Simulation summary

## C14H6Cl2F4N6 (P21/c)
r²SCAN+rVV10 results
electric field gradient (EFG) V<sub>zz</sub> at chlorine nuclei: 35.8 ×10²¹ V/m²
asymmetry parameter of the electric field gradient at Cl: 0.09
magnitude of C<sub>Q</sub>(Cl): 70.7 MHz
position of the highest-frequency peak in the chlorine NQR spectrum: 35.4 MHz

## Nb<sub>2</sub>VRu<sub>5</sub> (Pbam)
r2SCAN results
electric field gradient (EFG) V<sub>zz</sub> at niobium nuclei: -1.82 ×10²¹ V/m²
asymmetry parameter of the electric field gradient at Nb: 0.33
magnitude of C<sub>Q</sub>(Nb): 14.1 MHz
position of the highest-frequency peak in the niobium NQR spectrum: 2.33 MHz
electric field gradient (EFG) V<sub>zz</sub> at vanadium nuclei: 3.32 ×10²¹ V/m²
asymmetry parameter of the electric field gradient at V: 0.53

## Zr<sub>2</sub>Fe<sub>3</sub>Ru (P6<sub>3</sub>/mmc)
r2SCAN results
electric field gradient (EFG) V<sub>zz</sub> at ruthenium nuclei: -5.71 ×10²¹ V/m²
asymmetry parameter of the electric field gradient at Ru: 0.00
magnitude of C<sub>Q</sub>(Ru): 63.5 MHz
position of the highest-frequency peak in the ruthenium NQR spectrum: 19.1 MHz

## Pb<sub>2</sub>CdUS<sub>6</sub> (R3)
r²SCAN+rVV10 results
electric field gradient (EFG) V<sub>zz</sub> at cadmium nuclei: 2.86 ×10²¹ V/m²
asymmetry parameter of the electric field gradient at Cd: 0.00
electric field gradient (EFG) V<sub>zz</sub> at uranium nuclei: 4.95 ×10²¹ V/m²
asymmetry parameter of the electric field gradient at U: 0.00

## Sr<sub>2</sub>Ir<sub>3</sub>Ge (R-3m)
r2SCAN results
electric field gradient (EFG) V<sub>zz</sub> at strontium nuclei: -0.36 ×10²¹ V/m²
asymmetry parameter of the electric field gradient at Sr: 0.00
magnitude of C<sub>Q</sub>(Sr): 2.63 MHz
position of the highest-frequency peak in the strontium NQR spectrum: 0.439 MHz
electric field gradient (EFG) V<sub>zz</sub> at germanium nuclei: -2.77 ×10²¹ V/m²
asymmetry parameter of the electric field gradient at Ge: 0.00

## trirutile Al<sub>2</sub>TeO<sub>6</sub>
r2SCAN results
electric field gradient (EFG) V<sub>zz</sub> at aluminum nuclei: -0.69 ×10²¹ V/m²
asymmetry parameter of the electric field gradient at Al: 0.14
magnitude of C<sub>Q</sub>(Al): 2.43 MHz
position of the highest-frequency peak in the aluminum NQR spectrum: 0.727 MHz
electric field gradient (EFG) V<sub>zz</sub> at tellurium nuclei: 4.28 ×10²¹ V/m²
asymmetry parameter of the electric field gradient at Te: 0.74

## La<sub>4</sub>MgTe<sub>7</sub> (Cm)
r²SCAN+rVV10 results
electric field gradient (EFG) V<sub>zz</sub> at magnesium nuclei: -0.58 ×10²¹ V/m²
asymmetry parameter of the electric field gradient at Mg: 0.34
magnitude of C<sub>Q</sub>(Mg): 2.78 MHz
position of the highest-frequency peak in the magnesium NQR spectrum: 0.817 MHz

## LaRhZn (C2/m)
r2SCAN results
electric field gradient (EFG) V<sub>zz</sub> at lanthanum nuclei: 3.80 ×10²¹ V/m²
asymmetry parameter of the electric field gradient at La: 0.39
magnitude of C<sub>Q</sub>(La): 18.9 MHz
position of the highest-frequency peak in the lanthanum NQR spectrum: 3.99 MHz
electric field gradient (EFG) V<sub>zz</sub> at rhodium nuclei: 12.0 ×10²¹ V/m²
asymmetry parameter of the electric field gradient at Rh: 0.88

## Ba<sub>7</sub>In<sub>2</sub>P<sub>2</sub> (Cmmm)
r2SCAN results
electric field gradient (EFG) V<sub>zz</sub> at indium nuclei: 5.69 ×10²¹ V/m²
asymmetry parameter of the electric field gradient at In: 0.62
magnitude of C<sub>Q</sub>(In): 106 MHz
position of the highest-frequency peak in the indium NQR spectrum: 17.1 MHz
electric field gradient (EFG) V<sub>zz</sub> at phosphorus nuclei: 1.75 ×10²¹ V/m²
asymmetry parameter of the electric field gradient at P: 0.78

## CsLaCdSe<sub>3</sub> (Cmcm)
r²SCAN+rVV10 results
electric field gradient (EFG) V<sub>zz</sub> at cesium nuclei: 2.72 ×10²¹ V/m²
asymmetry parameter of the electric field gradient at Cs: 0.34
magnitude of C<sub>Q</sub>(Cs): 0.226 MHz
position of the highest-frequency peak in the cesium NQR spectrum: 0.048 MHz
electric field gradient (EFG) V<sub>zz</sub> at lanthanum nuclei: 4.75 ×10²¹ V/m²
asymmetry parameter of the electric field gradient at La: 0.92

## NdVGe3 (P63/mmc)
r2SCAN results
electric field gradient (EFG) V<sub>zz</sub> at vanadium nuclei: -0.92 ×10²¹ V/m²
asymmetry parameter of the electric field gradient at V: 0.00
magnitude of C<sub>Q</sub>(V): 1.16 MHz
position of the highest-frequency peak in the vanadium NQR spectrum: 0.249 MHz
electric field gradient (EFG) V<sub>zz</sub> at germanium nuclei: 2.74 ×10²¹ V/m²
asymmetry parameter of the electric field gradient at Ge: 0.39

## C4H7KO6 (Cc)
r²SCAN+rVV10 results
electric field gradient (EFG) V<sub>zz</sub> at potassium nuclei: 1.45 ×10²¹ V/m²
asymmetry parameter of the electric field gradient at K: 0.97
magnitude of C<sub>Q</sub>(K): 2.12 MHz
position of the highest-frequency peak in the potassium NQR spectrum: 1.21 MHz

## Ni<sub>3</sub>ZnSi<sub>2</sub> (P6/mmm)
r2SCAN results
electric field gradient (EFG) V<sub>zz</sub> at nickel nuclei: 3.73 ×10²¹ V/m²
asymmetry parameter of the electric field gradient at Ni: 0.26
magnitude of C<sub>Q</sub>(Ni): 14.6 MHz
position of the highest-frequency peak in the nickel NQR spectrum: 7.38 MHz
electric field gradient (EFG) V<sub>zz</sub> at zinc nuclei: 12.8 ×10²¹ V/m²
asymmetry parameter of the electric field gradient at Zn: 0.00

## Hf<sub>2</sub>RhZn (P4/mmm)
r2SCAN results
electric field gradient (EFG) V<sub>zz</sub> at zinc nuclei: -1.29 ×10²¹ V/m²
asymmetry parameter of the electric field gradient at Zn: 0.00
magnitude of C<sub>Q</sub>(Zn): 3.80 MHz
position of the highest-frequency peak in the zinc NQR spectrum: 1.14 MHz

## Cu2ZnOsO6 (C2/c)
r²SCAN+U results
electric field gradient (EFG) V<sub>zz</sub> at copper nuclei: -4.07 ×10²¹ V/m²
asymmetry parameter of the electric field gradient at Cu: 0.13
magnitude of C<sub>Q</sub>(Cu): 21.7 MHz
position of the highest-frequency peak in the copper NQR spectrum: 10.9 MHz
electric field gradient (EFG) V<sub>zz</sub> at zinc nuclei: -5.04 ×10²¹ V/m²
asymmetry parameter of the electric field gradient at Zn: 0.52

## K<sub>2</sub>Ag<sub>2</sub>HfTe<sub>4</sub> (C222)
r²SCAN+rVV10 results
electric field gradient (EFG) V<sub>zz</sub> at potassium nuclei: -0.51 ×10²¹ V/m²
asymmetry parameter of the electric field gradient at K: 0.77
magnitude of C<sub>Q</sub>(K): 0.743 MHz
position of the highest-frequency peak in the potassium NQR spectrum: 0.406 MHz
electric field gradient (EFG) V<sub>zz</sub> at hafnium nuclei: -1.29 ×10²¹ V/m²
asymmetry parameter of the electric field gradient at Hf: 0.35